tetragonal ZnPd4La2As3 (P-4m2)
functional: r2SCAN
CIELAB lightness L*: 71
a*: 5
CIELAB yellow-blue coordinate b*: 1
CIELAB chroma C*: 5

Ag5Zn (R-3c)
functional: r2SCAN
CIELAB lightness L*: 96
a*: -2
CIELAB yellow-blue coordinate b*: 5
CIELAB chroma C*: 6

tetragonal Al4Ga3Ba (P4/mmm)
functional: r2SCAN
CIELAB lightness L*: 82
a*: 5
CIELAB yellow-blue coordinate b*: -6
CIELAB chroma C*: 7

rhombohedral Al7Ag2Gd3 (R-3m)
functional: r2SCAN
CIELAB lightness L*: 80
a*: 0.00
CIELAB yellow-blue coordinate b*: 0.00
CIELAB chroma C*: 0.00

monoclinic PdY6P2Se3 (C2/m)
functional: r2SCAN
CIELAB lightness L*: 54
a*: 1
CIELAB yellow-blue coordinate b*: -7
CIELAB chroma C*: 7

tetragonal ZnIrSc2 (P4/mmm)
functional: r2SCAN
CIELAB lightness L*: 74
a*: 3
CIELAB yellow-blue coordinate b*: 6
CIELAB chroma C*: 7

tetragonal Fe8As (I4/mmm)
functional: r2SCAN
CIELAB lightness L*: 80
a*: 1
CIELAB yellow-blue coordinate b*: 4
CIELAB chroma C*: 4

rhombohedral Y3S2 (R-3m)
functional: r2SCAN
CIELAB lightness L*: 77
a*: -1
CIELAB yellow-blue coordinate b*: 17
CIELAB chroma C*: 17